Simulation summary

Cu3AgLi4F12 in Im-3
functional: r2SCAN+U
spectral position of the reflectivity minimum: 490 nm
reflectance R(λ_dip): 3 %

ZnAg4La5 in P4/mmm
functional: DFT-r2SCAN
spectral position of the reflectivity minimum: 600 nm
reflectance R(λ_dip): 53 %

Rh4HfMgSc2 in R-3m
functional: DFT-r2SCAN
spectral position of the reflectivity minimum: 450 nm
reflectance R(λ_dip): 33 %

AlZn7La2 in P-4m2
functional: DFT-r2SCAN
spectral position of the reflectivity minimum: 690 nm
reflectance R(λ_dip): 54 %

Ca2CuN in Cmcm
functional: DFT-r2SCAN
spectral position of the reflectivity minimum: 540 nm
reflectance R(λ_dip): 39 %

Ga4Pd4Ba3 in I-43m
functional: DFT-r2SCAN
spectral position of the reflectivity minimum: 550 nm
reflectance R(λ_dip): 41 %

RuMnNb2 in P4/mmm
functional: DFT-r2SCAN
spectral position of the reflectivity minimum: 390 nm
reflectance R(λ_dip): 57 %

Al6ZnCu10 in P-31m
functional: DFT-r2SCAN
spectral position of the reflectivity minimum: 620 nm
reflectance R(λ_dip): 56 %

AuLa4Br5 in C2/m
functional: r2SCAN+rVV10
spectral position of the reflectivity minimum: 520 nm
reflectance R(λ_dip): 13 %

Au2NbTa2 in I4/mmm
functional: DFT-r2SCAN
spectral position of the reflectivity minimum: 580 nm
reflectance R(λ_dip): 51 %

InAgZr in P-6m2
functional: DFT-r2SCAN
spectral position of the reflectivity minimum: 400 nm
reflectance R(λ_dip): 38 %

Ta6ReTc in I4/mmm
functional: DFT-r2SCAN
spectral position of the reflectivity minimum: 500 nm
reflectance R(λ_dip): 49 %

Sn2Ni3Mg2 in R3m
functional: DFT-r2SCAN
spectral position of the reflectivity minimum: 480 nm
reflectance R(λ_dip): 32 %

W3NbTe6Se2 in Pmm2
functional: r2SCAN+rVV10
spectral position of the reflectivity minimum: 430 nm
reflectance R(λ_dip): 38 %

Hf2MgC in R-3m
functional: DFT-r2SCAN
spectral position of the reflectivity minimum: 560 nm
reflectance R(λ_dip): 51 %

CuCrSrAs2 in I-4m2
functional: DFT-r2SCAN
spectral position of the reflectivity minimum: 410 nm
reflectance R(λ_dip): 31 %

IrRhZr4 in I422
functional: DFT-r2SCAN
spectral position of the reflectivity minimum: 690 nm
reflectance R(λ_dip): 53 %

SrYPt2Zn2 in P-3m1
functional: DFT-r2SCAN
spectral position of the reflectivity minimum: 430 nm
reflectance R(λ_dip): 43 %

MgSc6Y in P-6m2
functional: DFT-r2SCAN
spectral position of the reflectivity minimum: 630 nm
reflectance R(λ_dip): 53 %

GaNiGe in R-3m
functional: DFT-r2SCAN
spectral position of the reflectivity minimum: 620 nm
reflectance R(λ_dip): 41 %

YLaC in Pmmn
functional: r2SCAN+rVV10
spectral position of the reflectivity minimum: 740 nm
reflectance R(λ_dip): 39 %

GaMgSr in C2/m
functional: DFT-r2SCAN
spectral position of the reflectivity minimum: 500 nm
reflectance R(λ_dip): 54 %

Ba2PdAg in P21/m
functional: DFT-r2SCAN
spectral position of the reflectivity minimum: 460 nm
reflectance R(λ_dip): 40 %

PdSbAs2 in C2/m
functional: DFT-r2SCAN
spectral position of the reflectivity minimum: 600 nm
reflectance R(λ_dip): 57 %